Simulation summary

r²SCAN gives the Sc-Ru-Ir compound Sc<sub>4</sub>RuIr [P4/mmm] an Im ε<sub>inter</sub> at ħω = 3 eV of 12 and an Im ε<sub>inter</sub> at ħω = 5 eV of 12.